Calculated properties

With r²SCAN+U+rVV10, we obtain for orthorhombic F6 Hg2 Mn1 [Pca2₁] a unit-cell volume (72 atoms) of 977.8 Å³.
With LDA, we obtain for trigonal S2 Se4 Ti3 [P3m1] a volume of the unit cell of 172.7 Å³ and a number of formula units Z of 1.